Calculated properties

Task: estimate the r²SCAN result for a PrCo2In(100) slab (Pmma) (outermost layer Co, subsurface PrCoIn).
Answer: E_vac − E_F 3.94 eV

Q: What does HISS give for a Lu2Au2Sn(100) slab (P4_2/mnm) (11.6 Å thick film)?
A: The E_vac − E_F is 3.72 eV.

Task: estimate the r²SCAN result for a Ba2Ir3O9(110) slab (I23) (outermost layer O, subsurface O).
Answer: E_vac − E_F 4.90 eV

Task: estimate the HSEsol result for the (110) surface of ZrTi2Mn (P4/mmm) (8.5 Å film).
Answer: E_vac − E_F 4.08 eV

Q: What does r²SCAN give for a CoPtSi(101) slab (Pnma)?
A: The E_vac − E_F is 5.05 eV.

Q: What does r²SCAN give for the (01-12) surface of VCrAl (P-3m1)?
A: The E_vac − E_F is 4.46 eV.

Task: estimate the HSE06 result for a (110) film of Sc3GaO (thickness ≈ 13 Å, indices referred to the ordered cell, Bi substituted for the outermost Sc).
Answer: E_vac − E_F 4.14 eV

Task: estimate the r²SCAN result for a ScRuGe(11-20) slab (P-62m) (outermost layer Sc, subsurface 3 Ge).
Answer: E_vac − E_F 4.30 eV

Task: estimate the r²SCAN result for a Ca5Ge3(001) slab (I4/mcm) (outermost layer 2 Ca, subsurface CaGe2).
Answer: E_vac − E_F 3.11 eV

Task: estimate the PBEsol result for a V3W(13-41) slab (R-3m).
Answer: E_vac − E_F 4.35 eV

Task: estimate the r²SCAN result for the (001) surface of Cr3C2 (Pnma) (ending in Cr over Cr and C).
Answer: E_vac − E_F 4.58 eV

Task: estimate the r²SCAN result for a HfVGe(103) slab (I4/mmm) (outermost layer Ge, subsurface Hf).
Answer: E_vac − E_F 4.43 eV

Experiment gives Ge (Fd-3m) a work function of 4.6 eV (photoelectric).
Q: What does r²SCAN give for the (0001) surface of hexagonal-diamond Ge (P63/mmc)?
A: The E_vac − E_F is 4.81 eV.

Q: What does r²SCAN give for the (100) surface of YbCu4Cd (F-43m) (ending in 2 Cu over Cd)?
A: The E_vac − E_F is 4.10 eV.

Q: What does r²SCAN give for a (110) film of Y4PtIn3 (thickness ≈ 10 Å, indices referred to the ordered cell, Lu substituted for the outermost Y)?
A: The E_vac − E_F is 3.71 eV.

Q: What does r²SCAN give for a HfZr2NiRh2Al3(011) slab (Amm2) (outermost layer Rh, subsurface Hf)?
A: The E_vac − E_F is 3.98 eV.

Task: estimate the r²SCAN result for a half-Heusler HfRhSb(111) slab (F-43m) (outermost layer Sb, subsurface Rh).
Answer: E_vac − E_F 4.75 eV

Q: What does r²SCAN give for a Sr8Rh5(111) slab (Pm-3m) (outermost layer 4 Sr, subsurface 4 Rh)?
A: The E_vac − E_F is 2.33 eV.

Task: estimate the r²SCAN result for a RuB4(100) slab (Pmmn).
Answer: E_vac − E_F 5.04 eV

Task: estimate the r²SCAN result for a NdPaC2(11-3) slab (P2/m).
Answer: E_vac − E_F 2.36 eV

Task: estimate the r²SCAN result for a Fe3Zn10(100) slab (Fmm2).
Answer: E_vac − E_F 4.51 eV

Q: What does HSE06 give for substitutional Te on the Br site in a sheet of LuOBr (dopant: Te, 12.5%) (remark: doubtful)?
A: The E_vac − E_F is 5.77 eV.

Q: What does r²SCAN give for an YPt2Cu(100) slab (I4/mmm) (4.1 Å thick film)?
A: The E_vac − E_F is 3.76 eV.

Task: estimate the r²SCAN result for a CaFe2Si2(001) slab (I4/mmm) (outermost layer Ca, subsurface Si).
Answer: E_vac − E_F 2.66 eV

Task: estimate the r²SCAN result for a La4PdAu3(001) slab (Pmm2) (outermost layer La, subsurface Au and Pd).
Answer: E_vac − E_F 2.69 eV

Q: What does r²SCAN give for the (101) surface of PtO (P42/mmc)?
A: The E_vac − E_F is 5.56 eV.

Task: estimate the r²SCAN result for the (123) surface of MnFe5Co6 (Immm).
Answer: E_vac − E_F 4.91 eV

Q: What does r²SCAN give for a MoIr5(010) slab (Cmmm)?
A: The E_vac − E_F is 5.12 eV.

Task: estimate the r²SCAN result for a Zr8Co2N(100) slab (C2/m) (outermost layer Zr, subsurface Zr and Co).
Answer: E_vac − E_F 3.18 eV

Q: What does r²SCAN give for a Sc3Sb2Se(011) slab (Immm) (outermost layer half a layer of Se, subsurface Sc)?
A: The E_vac − E_F is 3.66 eV.

Q: What does r²SCAN give for the (100) surface of Gd3ZnO (Pm-3m) (ending in Gd2O over GdZn)?
A: The E_vac − E_F is 2.88 eV.

Q: What does HSE06 give for a La3P2S(11-20) slab (P-3m1) (4.2 Å thick film)?
A: The E_vac − E_F is 2.25 eV.